hexagonal CaGaSn intermetallic (P63/mmc), under 1 GPa pressure by PET-MAD-S 1.6 (machine-learned potential) -> volume 25.0 Å³/atom